compound; symmetry; system; method; S (900 K, doping 1e+18 cm⁻³) [uV/K]; S (900 K, doping 1e+19 cm⁻³) [uV/K]; S (900 K, doping 1e+20 cm⁻³) [uV/K]; S (900 K, doping 1e+21 cm⁻³) [uV/K]
BiTaO4; P-1; electrons; r2SCAN with spin–orbit coupling; -749; -550; -352; -154